First-principles data

According to r2SCAN+U+rVV10, KAgVBr6 (C2, #5) has an energy above hull of 56 meV/atom and a density of 4.00 g/cm³. At the r2SCAN+rVV10 level, RbAgSnTe3 (P21/m) shows a mean Bader basin volume (Rb) of 29.1 Å³, a mean Bader basin volume (Ag) of 21.3 Å³, a mean Bader basin volume (Sn) of 21.0 Å³ and a mean Bader basin volume (Te) of 43.2 Å³. According to r2SCAN with HSE06 band edges, Cl substituting for S in shandite Co3InSnS2 (at the chemical potential limit most favorable to the defect) has a formation energy with Fermi level at valence band top (charge +1) of 0.90 eV and a formation energy with Fermi level at valence band top (charge 0) of 1.61 eV. According to r2SCAN+rVV10, P4/mmm MnIr(112) on F-43m ZnS(110) has a shortest distance across of 2.24 Å and an interface dipole of -0.71 eV. According to r2SCAN shifted to the HSE06 gap, Ra2PbThO6 (R-3, #148) has a refractive index at 589 nm (across c) of 2.12 and a refractive index at 589 nm (along c) of 2.11. According to DFT (PBEsol), V2Pd8NiRu (C2/m, #12) (uniaxially strained by +2.4% along [010]) has a volume of 13.9 Å³ per atom. According to HSE06 hybrid DFT, ZrCoAs (F-43m, #216) (biaxially strained by +1.2% in the (001) plane) (remark: without LO-TO splitting) has a top optical phonon of 255 cm⁻¹. At the r2SCAN with spin–orbit coupling level, CoRhGa2 (Fm-3m, #225) shows an orbital moments (spins along c, Co) of 0.031 μB. At the r2SCAN+U level, BaNi2TiO6 (Cm) shows a net moment of 0.03 μB per atom. At the r2SCAN+rVV10 level, SrIn3Bi2 (C2/m, #12) shows an electrons per atom (filled shells, In 5s) of 1.4, a band centre from the Fermi level (filled shells, In 5s) of -4.99 eV, an electrons per atom (filled shells, In 5p) of 1.8, an electrons per atom (filled shells, Bi 6s) of 1.7, a band centre from the Fermi level (filled shells, Bi 6s) of -10.92 eV and an electrons per atom (filled shells, Bi 6p) of 3.6. According to r2SCAN with spin–orbit coupling, electrons in NaSH (P21/m) has a highest power factor over relaxation time (with a coefficient of at least 100 microvolt per K, 300 K) of 3.0 ×10¹⁰ W/(m K² s) and a highest power factor over relaxation time (with a coefficient of at least 100 microvolt per K, 600 K) of 15 ×10¹⁰ W/(m K² s). At the r2SCAN meta-GGA level, ordered Cs0.75Na0.25Pb (Cmcm, #63) shows a rms displacement at 298 K (Cs, a) of 0.211 Å, a rms displacement at 298 K (Cs, b) of 0.210 Å, a rms displacement at 298 K (Cs, c) of 0.211 Å, a rms displacement at 298 K (Na, a) of 0.201 Å, a rms displacement at 298 K (Na, b) of 0.215 Å and a rms displacement at 298 K (Na, c) of 0.199 Å. As measured, CdSe (hexagonal, P63mc) has a thermal conductivity of 0.09 W/(cm K) and a thermal conductivity of 6.9 W/(m K) (single crystal, along c, undoped). As measured, CdSe (hexagonal, point group 6mm, P63mc) has a thermal conductivity of 6.2 W/(m K) (single crystal, in the basal plane, 293 K). According to DFT (PBEsol), CdSe (R3m, #160) has a lowest optical phonon at the zone centre (negative if imaginary) of 30.99 cm⁻¹, a mean lattice thermal conductivity at 300 K of 7.087 W/(m K), a lattice thermal conductivity across the c axis at 300 K of 7.174 W/(m K), a lattice thermal conductivity along the c axis at 300 K of 6.913 W/(m K) and a mean lattice thermal conductivity at 300 K with a single isotope of each element of 7.262 W/(m K). According to B3LYP, BaGa2Si2O8 (C2/c, #15) has a calculated least direct gap of 6.16 eV. At the r2SCANh, of the electrons alone, at long wavelengths level, Na2W2O7 (C2, #5) shows a birefringence of 0.239 and a refractive index of 1.859. According to r2SCAN meta-GGA, Ca4(CN2)N2 (Pnma) has a net moment of 0.00 μB per atom.